Computed values

With GGA-PBE, we obtain for monoclinic Cs₂Ba₂Cr₃F₁₂ [C2/m] a ρ_calc of 4.46 g/cm3, an energy above the convex hull of competing phases of 150 meV/atom and a cohesive energy (E_coh) of 4.51 eV/atom.
Calculations on tetragonal ordered Ta₀.₅Nb₀.₅C [P4/mmm] with GGA-PBE yield an average DOS within approximately ±0.2 eV of the Fermi level of 0.350 states/eV per atom and a mean Fermi velocity ⟨v_F⟩ of 8.389 10⁵ m/s.
Calculations on triclinic Ba₂SrNbO₅(OH) [P1] with HSE06 yield a calculated smallest direct band-gap energy E_g,dir of 5.08 eV.
Calculations on orthorhombic TiMoNi₂B₂ [Pmn2₁] with r²SCAN yield a bulk elastic modulus of 273 GPa.
Calculations on trigonal magnesium germanium nitride [P3m1] (under biaxial strain of +1.5% in the (0001) plane) with r²SCAN yield a cell volume per atom of 12.3 Å³/atom.
With AM05, we obtain for sinoite (disilicon dinitride oxide) (at 4 GPa) a calculated E_g (direct) of 5.343 eV.
With r²SCAN+rVV10, we obtain for tetragonal Rb₂CuRhBr₆ [I4/m] an energy above the convex hull of competing phases of 28 meV/atom.
Calculations on orthorhombic MgZnAl [Amm2] with r²SCAN yield a width of the photon-energy range with indefinite permittivity of 0.00 eV, a CIELAB chroma C*_ab of 1, a color coordinate L* of 93, an a* of -1, a b* of 0.00 and a minimum plasma energy over polarizations of 4.81 eV.